First-principles data

Task: estimate the G0W0+BSE result for strontium hafnium oxide (Cmcm).
Answer: exciton binding energy (lowest direct state) 0.541 eV and refractive index at 589 nm including excitonic effects 1.998

Q: What does HSE06+BSE give for RbLiGeF6 (P312)?
A: The exciton binding energy (lowest direct state) is 3.180 eV, the E_opt (first bright exciton) is 6.460 eV and the refractive index at 589 nm including excitonic effects is 1.448.

Task: estimate the HSE06+BSE result for Sr2SH2 (P-3m1).
Answer: exciton binding energy (lowest direct state) 0.676 eV, E_opt (first bright exciton) 3.349 eV and refractive index at 589 nm including excitonic effects 2.264

Task: estimate the HSE06+BSE result for C-type lutetium disilicate ([001], [010] shear strain component = +3.38%) (remark: doubtful).
Answer: exciton binding energy (lowest direct state) 0.998 eV, E_opt (first bright exciton) 5.495 eV and refractive index at 589 nm including excitonic effects 1.845
Experiment gives Lu2Si2O7 (C2/m) a refractive index of 1.74 (Ce-doped).

Q: What does HSE06+BSE give for C₄H₁₂F₄O₂Se₂Sn₂ (P1̄)?
A: The exciton binding energy (lowest direct state) is 1.696 eV, the E_opt (first bright exciton) is 3.344 eV and the refractive index at 589 nm including excitonic effects is 1.933.

Q: What does HSE06+BSE give for AlB₂N₃ (I4̄m2) (ε_biax = +1.5% in the (110) plane)?
A: The exciton binding energy (lowest direct state) is 0.314 eV and the refractive index at 589 nm including excitonic effects is 2.185.

Task: estimate the G0W0+BSE result for Sc2Ti2O7 (C2/m).
Answer: exciton binding energy (lowest direct state) 1.153 eV, E_opt (first bright exciton) 4.875 eV and refractive index at 589 nm including excitonic effects 2.134

Task: estimate the HSE06+BSE result for LiNbO3-type MgTiO3 (R3c) (-0.5% uniaxial strain along [0001]).
Answer: exciton binding energy (lowest direct state) 0.854 eV, E_opt (first bright exciton) 4.481 eV and refractive index at 589 nm including excitonic effects 2.300
In experiments on unstrained MgTiO3 (geikielite (hexagonal), R-3), the refractive index is 2.19 (mean index).